Computed values

| formula | symmetry | functional | phonon free energy at 50 K [meV per atom] | phonon free energy at 100 K [meV per atom] | phonon free energy at 200 K [meV per atom] | phonon free energy at 298 K [meV per atom] | phonon free energy at 600 K [meV per atom] | phonon free energy at 1000 K [meV per atom] |
|---|---|---|---|---|---|---|---|---|
| AgInSbSe₄ | Imma, No. 74 | r2SCAN+rVV10 | 20 | 13 | -15 | -54 | -219 | -498 |
| K₂P₂O₅F₂ | C2/c, No. 15 | r2SCAN meta-GGA | 79 | 76 | 62 | 42 | -55 | -236 |